iron orthotantalate (I41md) by r²SCAN+U → G-modulus 104 GPa, modulus of elasticity in tension 271 GPa
KGa(SeO3)2 (Pnma) by r2SCAN (remark: without LO-TO splitting) → top zone-centre optical mode 848 1/cm
γ-H4NBr, ε = +1.5% along [100], all other strain components zero by HSE06+D3 → computed band gap E_g 5.59 eV
SrRh3P2 (C2/m) by r2SCAN → mean Sr Bader volume 15.8 Å3, mean Rh Bader volume 16.6 Å3, mean P Bader volume 15.7 Å3
Ca8MgPt2 (C2/m) by r2SCAN → bare plasma frequency ω_pl 2.65 eV, rms electron group velocity at E_F 3.31 ×10⁵ m/s, λ × ρ_0 25.4 ×10⁻¹⁶ Ω m², smallest principal plasma frequency 2.50 eV, largest principal value of ω_p 2.86 eV, ρλ product along the best axis 22.5 ×10⁻¹⁶ Ω m²
Ca2N/ML MoSSe (S side down) junction by r²SCAN+rVV10 → unrelaxed W_sep 1.87 J/m², interlayer spacing at the contact 2.51 angstrom, WF of the contact 3.57 eV, E_vac(with sheet) − E_vac(without sheet) 0.635 eV
Ag2TeI6 (R-3) by r²SCAN+D3(BJ) (remark: without LO-TO splitting) → top zone-centre optical mode 152 1/cm
AgSnF5 (C2/c), p-type carriers by r²SCAN + SOC (remark: The holes are so heavy that they may hop rather than move in bands, which the calculation assumes) → peak thermoelectric power factor per relaxation time at 300 K 7.4 ×10¹⁰ W/(m K² s), peak thermoelectric power factor per relaxation time at 600 K 7.7 ×10¹⁰ W/(m K² s), peak thermoelectric power factor per relaxation time at 900 K 7.3 ×10¹⁰ W/(m K² s)
TaCr11Si24 (F222) by r²SCANh → computed band gap E_g 0.00 eV
ordered Ge0.25Si0.75O2 (P3221) by r2SCAN → average on-site IFC (Ge) 646 N/m, average on-site IFC (Si) 771 N/m, average on-site IFC (O) 392 N/m
LiBaB9O15 (R3c) by r2SCAN → electron Fröhlich coupling constant 5.25, electron polaron binding energy 221 meV, polaron effective mass m*_p (electron) 2.8 m_e, average ħω_LO 39 meV
Ti5NbIn6 (Immm) by r2SCAN → elastic constant C44 82.7 GPa, elastic constant C55 79.9 GPa, elastic constant C66 83.1 GPa
AuSnSb (F-43m) by PBEsol → bulk modulus B_0 79 GPa
InTiSnCl6 (C2) by r²SCAN+U+rVV10 → saturation magnetization 0.046 T
ferric orthophosphate-II by the RPA on the spins' coupling (on r²SCAN+U's orbitals) → energy of antiparallel relative to parallel spins in the random phase approximation -12 meV per magnetic atom
Ba2PtGaAl2 (P4mm) by r2SCAN → density of states at the Fermi level with spin-orbit coupling 0.42 per eV per atom
NbW5Mo (Fmm2) by HSE06 → mean density of states in a window of roughly ±0.2 eV centred on E_F 0.323 states/eV per atom
Ca4Au3Sn (R-3m) by r2SCAN → G-modulus 25.8 GPa, modulus of elasticity in tension 66.0 GPa, Poisson coefficient 0.28, density ρ 7.33 g/cc, K 50.4 GPa, universal anisotropy index (5G_V/G_R + K_V/K_R − 6) 0.18
Bi4AuTe7 (P-3m1) by r²SCAN+rVV10 → Re(ε) at 633 nm 9.8, imaginary part of the dielectric constant at a wavelength of 633 nm 50
Ga2GeTe4 (P21) by r²SCAN+rVV10 → density ρ 5.65 g/cc, energy above the convex hull of competing phases 22 meV atom⁻¹, cohesion energy 3.15 eV atom⁻¹
Hf2TiNi2Pd2As4 (Pm) by r2SCAN → formation energy from the elements -0.80 eV atom⁻¹
P-4m2 InGaP2 (001) [zincblende (100)]/I-42d ZnGeAs2 (100) heterojunction, coincidence cell 3 by HSE06 (remark: not checked against measurements) → E_v(film) - E_v(substrate) -0.44 eV, E_c(film) - E_c(substrate) 0.30 eV
BaThBr6 (Pmma), calculated at 300 K by r²SCAN+rVV10 → third- to second-order force ratio F_3/F_2 in percent at classical thermal displacements 18, 100 × τ_4ph⁻¹/τ_total⁻¹ for heat-carrying modes 6, percentage of κ_lat carried by phonon coherences 19
Ca2ZnAsN (P21/m) by r2SCAN → elastic constant C11 121 GPa, elastic constant C12 43.3 GPa, elastic constant C13 37.8 GPa, elastic constant C22 166 GPa, elastic constant C23 26.0 GPa, elastic constant C33 102 GPa